Calculated properties

orthorhombic GeSi2Se6 in Fdd2 / r2SCAN+rVV10 / cell volume V (Z = 8) 1876 Å³
cubic TaNi3 in Pm-3m / HSE / cell volume V (4 atoms) 48.33 Å³
epsilon-titanium hydride / GGA-PBE / cell volume V 43.18 Å³ / number of atoms in the cell 6
trigonal Re2S3Te in P3m1 / PBE+D3(BJ) / cell volume V 111.7 Å³ / number of formula units Z 1
monoclinic PdCoSi2 in P2_1/m / GGA-PBE / cell volume V 106.9 Å³ / number of atoms in the cell 8
defect chalcopyrite cadmium thiogallate / HSE / cell volume V 323.7 Å³ / number of formula units Z 2 / volume per atom 23.12 Å³
monoclinic Pb3Ge3S2Se2Te2 in Cm / GGA-PBEsol / cell volume V 633.9 Å³ / number of atoms in the cell 24
hexagonal Sc2Fe3Si in P6_3/mmc / SevenNet-0 (machine-learned potential) / cell volume V 169.3 Å³ / number of atoms in the cell 12 / volume per atom 14.11 Å³